Simulation summary

Crystal  Space group  Method  Remark  Result
NaBiTi$_2$O$_6$ (sodium bismuth titanium oxide)  No. 99  MACE-MPA-0 (machine-learned potential)  -  cell volume V (10 atoms) 135.6 Å³
LiIn  Pm-3m  r2SCAN  -  cell volume (2 atoms) 37.85 Å³
In$_2$Au$_4$SbBi  No. 69  PET-OMat-S (machine-learned potential)  doubtful: it relaxed to a cell whose proportions differ from the given one's by over 8%  volume of the unit cell 784.4 Å³; number of formula units Z 4
NaBC  P63/mmc  PBEsol  -  unit cell volume 56.75 Å³; number of formula units Z 2
MgCr$_2$ZrTe$_5$ (magnesium chromium zirconium telluride)  No. 12  r²SCAN+rVV10  -  unit cell volume (36 atoms) 955.4 Å³; volume per atom 26.54 Å³
α-WB  I41/amd  r2SCAN  -  unit cell volume (16 atoms) 165.9 Å³; volume per atom 10.37 Å³
RuCoAl$_2$ intermetallic  No. 225  PW91  -  volume of the unit cell 203.0 Å³; number of atoms in the cell 16
LiNiVO$_4$ (lithium nickel vanadium oxide)  No. 91  r²SCAN+U  -  unit cell volume (28 atoms) 275.2 Å³
CuGaAl intermetallic  No. 216  SevenNet-l3i5 (machine-learned potential)  -  cell volume V (12 atoms) 195.1 Å³
Nb$_{12}$Ge$_3$As  No. 47  r2SCAN  -  volume of the conventional unit cell 272.0 Å³; number of atoms in the cell 16
ZnGaAsTe  No. 25  r²SCAN+rVV10  -  volume of the conventional unit cell (Z = 3) 301.8 Å³
Ag$_3$Au$_2$Sn intermetallic  No. 70  r2SCAN  -  conventional cell volume 877.9 Å³; number of formula units Z 8
Li$_2$ZrN$_2$ (lithium zirconium nitride)  No. 164  MACE-MPA-0 (machine-learned potential)  -  cell volume V 51.92 Å³; number of formula units Z 1
VSO$_3$  No. 62  PBE  -  unit cell volume 226.2 Å³; number of atoms in the cell 20; volume per atom 11.31 Å³
CaCuO(BO$_3$)  No. 51  r2SCAN  -  unit cell volume (14 atoms) 159.9 Å³
KYGeS4  P21  r2SCAN  -  unit cell volume 358.3 Å³; number of formula units Z 2
Nb$_2$CCl$_2$ MXene  No. 164  r²SCAN+rVV10  -  unit cell volume 83.65 Å³; number of atoms in the cell 5; volume per atom 16.73 Å³
SrGaTaS$_5$ (strontium gallium tantalum sulfide)  No. 15  r2SCAN  -  cell volume V 750.1 Å³; number of atoms in the cell 32; volume per atom 23.44 Å³
CaCdMnF$_6$ (calcium cadmium manganese fluoride)  No. 102  r²SCAN+U  -  volume of the conventional unit cell (18 atoms) 265.1 Å³; volume per atom 14.73 Å³
KH$_3$Se$_2$O$_6$  No. 60  r²SCAN+rVV10  -  conventional cell volume 604.3 Å³; number of atoms in the cell 48
UMn$_2$Ge$_2$ (uranium manganese germanide)  No. 139  r2SCAN  doubtful  volume of the unit cell (Z = 2) 186.7 Å³
Cs$_2$AgAuI$_3$Cl$_3$  No. 42  PET-OMat-S+D3(BJ) (machine-learned potential)  -  cell volume V (40 atoms) 1429 Å³
HgIn$_4$P$_4$S  No. 8  r²SCAN+rVV10  -  cell volume V (20 atoms) 510.6 Å³
CCl$_4$  No. 121  PBE+D3  -  unit cell volume 261.7 Å³; number of formula units Z 2; volume per atom 26.17 Å³